DFT results

Compound  Space group  System  Method  Remark  Result
NbPd2Pt9  P4/mmm  -  r2SCAN  -  E above hull 32 meV atom⁻¹; cohesion energy 5.77 eV/atom; electronic DOS g(E_F) 1.12 per eV per atom; bare Sommerfeld coefficient 31.6 mJ/(mol K²); crystallographic density D_x 18.6 g/cm^3; E_form (SOC) -0.280 eV/atom
CoIr3  No. 194  -  r2SCAN  -  E above hull 46 meV atom⁻¹; cohesion energy 6.48 eV/atom; electronic DOS g(E_F) 0.84 per eV per atom; bare Sommerfeld coefficient 7.96 mJ/(mol K²); crystallographic density D_x 19.43 g/cm^3; E_form (SOC) 0.041 eV/atom
Nb2PtAu  No. 123  -  r2SCAN  -  E above hull 51 meV atom⁻¹; cohesion energy 5.89 eV/atom; electronic DOS g(E_F) 0.65 per eV per atom; bare Sommerfeld coefficient 6.16 mJ/(mol K²); crystallographic density D_x 14.36 g/cm^3; E_form (SOC) -0.417 eV/atom
La4Au3Sn  No. 25  -  r2SCAN  -  E above hull 45 meV atom⁻¹; cohesion energy 4.52 eV/atom; electronic DOS g(E_F) 0.86 per eV per atom; bare Sommerfeld coefficient 16.24 mJ/(mol K²); crystallographic density D_x 9.04 g/cm^3; E_form (SOC) -0.888 eV/atom
HfTi3Fe4  P4/mmm  -  r2SCAN  -  E above hull 47 meV atom⁻¹; cohesion energy 5.06 eV/atom; electronic DOS g(E_F) 0.18 per eV per atom; bare Sommerfeld coefficient 3.36 mJ/(mol K²); crystallographic density D_x 8.49 g/cm^3; E_form (SOC) -0.177 eV/atom
TiCo2Al2(11-20) surface  No. 160  4.1 Å film  PBEsol+DMFT  doubtful: the cells may differ in a second way, such as a distortion that only some of them made, so their differences needn't come from the stated change  Sommerfeld coefficient γ 49.530 mJ/(mol K²)
CsCr2ZrO8  No. 164  -  r2SCAN+U  -  E above hull 62 meV atom⁻¹; electronic DOS g(E_F) 0.28 per eV per atom; bare Sommerfeld coefficient 7.9 mJ/(mol K²); crystallographic density D_x 3.36 g/cm^3
K2Tl(CO3)2  No. 12  -  r2SCAN  -  E above hull 54 meV atom⁻¹; cohesion energy 4.84 eV/atom; electronic DOS g(E_F) 0.09 per eV per atom; bare Sommerfeld coefficient 2.2 mJ/(mol K²); crystallographic density D_x 4.16 g/cm^3; E_form (SOC) -1.544 eV/atom
La8Sn5Sb  No. 82  -  r2SCAN  -  E above hull 2 meV atom⁻¹; cohesion energy 4.59 eV/atom; electronic DOS g(E_F) 0.87 per eV per atom; bare Sommerfeld coefficient 28.7 mJ/(mol K²); crystallographic density D_x 6.40 g/cm^3; E_form (SOC) -1.002 eV/atom
Zr5Zn2  No. 15  -  r2SCAN  -  E above hull 55 meV atom⁻¹; cohesion energy 4.61 eV/atom; electronic DOS g(E_F) 0.66 per eV per atom; bare Sommerfeld coefficient 10.85 mJ/(mol K²); crystallographic density D_x 6.79 g/cm^3
Sc8Ge3BiTe4  R-3m  -  r2SCAN  -  E above hull 19 meV atom⁻¹; cohesion energy 4.61 eV/atom; electronic DOS g(E_F) 0.21 per eV per atom; bare Sommerfeld coefficient 7.7 mJ/(mol K²); crystallographic density D_x 5.57 g/cm^3; E_form (SOC) -1.156 eV/atom
La4PdPt3P2As2O4  No. 42  -  PBEsol+DMFT  -  Sommerfeld coefficient γ 11.86 mJ/(mol K²)
VSn3S4Te4  C2  -  PBEsol+DMFT  -  Sommerfeld coefficient γ 36.22 mJ/(mol K²)
Cu13Au2  No. 2  -  r2SCAN  -  E above hull 21 meV atom⁻¹; cohesion energy 3.83 eV/atom; electronic DOS g(E_F) 0.28 per eV per atom; bare Sommerfeld coefficient 9.8 mJ/(mol K²); crystallographic density D_x 10.94 g/cm^3; E_form (SOC) -0.008 eV/atom
CaNi2P4  No. 70  -  r2SCAN  -  E above hull 29 meV atom⁻¹; cohesion energy 4.26 eV/atom; electronic DOS g(E_F) 0.34 per eV per atom; bare Sommerfeld coefficient 5.53 mJ/(mol K²); crystallographic density D_x 4.14 g/cm^3
BaCuF6  No. 166  -  r2SCAN  -  E above hull 11 meV atom⁻¹; cohesion energy 3.86 eV/atom; electronic DOS g(E_F) 0.56 per eV per atom; bare Sommerfeld coefficient 10.56 mJ/(mol K²); crystallographic density D_x 4.78 g/cm^3
CoPd2Al3  No. 123  -  r2SCAN  -  E above hull 40 meV atom⁻¹; cohesion energy 4.71 eV/atom; electronic DOS g(E_F) 0.33 per eV per atom; bare Sommerfeld coefficient 4.62 mJ/(mol K²); crystallographic density D_x 7.32 g/cm^3
Li2RhGa  No. 216  -  r2SCAN  -  E above hull 0.0 meV atom⁻¹; cohesion energy 3.35 eV/atom; electronic DOS g(E_F) 0.31 per eV per atom; bare Sommerfeld coefficient 2.92 mJ/(mol K²); crystallographic density D_x 5.91 g/cm^3
Cr2FeCo3Ga2C2  No. 69  -  PBEsol+DMFT  -  Sommerfeld coefficient γ 87.35 mJ/(mol K²)
La5MgAl3  No. 193  -  r2SCAN  -  E above hull 80 meV atom⁻¹; cohesion energy 3.84 eV/atom; electronic DOS g(E_F) 1.00 per eV per atom; bare Sommerfeld coefficient 21.15 mJ/(mol K²); crystallographic density D_x 4.98 g/cm^3
Sc2SbTe5  No. 12  -  PET-MAD, harmonic, on a structure that the potential relaxed and DFT didn't  -  ω_upper/ω_lower of the lowest phonon gap (MLIP, 1 if none) 1.11; vibrational zero-point energy calculated with a machine learning force field 20.8 meV atom⁻¹; vibrational entropy at 298 K from a machine-learning potential 352.0 J/(mol K)
CrPd9Ga2  P4/mmm  -  r2SCAN  -  E above hull 35 meV atom⁻¹; cohesion energy 4.20 eV/atom; electronic DOS g(E_F) 0.79 per eV per atom; bare Sommerfeld coefficient 22.4 mJ/(mol K²); crystallographic density D_x 10.84 g/cm^3
sulvanite-type Cu3TaS4  No. 215  -  r2SCAN  -  lattice vibrational entropy at 50 K 29.6 J/(mol K); lattice vibrational entropy at 100 K 84.8 J/(mol K); lattice vibrational entropy at 200 K 180.0 J/(mol K); lattice vibrational entropy at 298 K 248.8 J/(mol K); lattice vibrational entropy at 600 K 380.8 J/(mol K); lattice vibrational entropy at 1000 K 481.6 J/(mol K)
Hf2NbRh6Zn3  Immm  -0.75% uniaxial strain along [010]  PBEsol+DMFT  -  Sommerfeld coefficient γ 11.96 mJ/(mol K²)
Tl2FeSbO6  No. 1  -  r2SCAN+U  -  E above hull 178 meV atom⁻¹; electronic DOS g(E_F) 0.19 per eV per atom; bare Sommerfeld coefficient 4.5 mJ/(mol K²); crystallographic density D_x 8.78 g/cm^3; E_form (SOC) -1.182 eV/atom
Ti2Fe  No. 139  +0.5% biaxial strain in the (110) plane  PBEsol+DMFT  -  Sommerfeld coefficient γ 11.229 mJ/(mol K²)
Ta2CoAl3  No. 166  -  PBEsol+DMFT  -  Sommerfeld coefficient γ 13.326 mJ/(mol K²)
Sr3Ca3Pd4  No. 38  -  r2SCAN  -  E above hull 64 meV atom⁻¹; cohesion energy 3.32 eV/atom; electronic DOS g(E_F) 0.26 per eV per atom; bare Sommerfeld coefficient 6.1 mJ/(mol K²); crystallographic density D_x 4.87 g/cm^3
CrFe2Pd8  No. 12  -  r2SCAN  -  E above hull 6 meV atom⁻¹; cohesion energy 4.30 eV/atom; electronic DOS g(E_F) 0.54 per eV per atom; bare Sommerfeld coefficient 14.0 mJ/(mol K²); crystallographic density D_x 10.55 g/cm^3
MgNi2Al  No. 123  +2.25% uniaxial strain along [110]  PBEsol+DMFT  -  Sommerfeld coefficient γ 5.576 mJ/(mol K²)
Sc4Bi2PSe  No. 10  -  r2SCAN  -  E above hull 80 meV atom⁻¹; cohesion energy 4.60 eV/atom; electronic DOS g(E_F) 0.39 per eV per atom; bare Sommerfeld coefficient 7.28 mJ/(mol K²); crystallographic density D_x 6.37 g/cm^3; E_form (SOC) -1.266 eV/atom
NbPtSi2  P4/nmm  -  PBEsol+DMFT  -  Sommerfeld coefficient γ 5.128 mJ/(mol K²)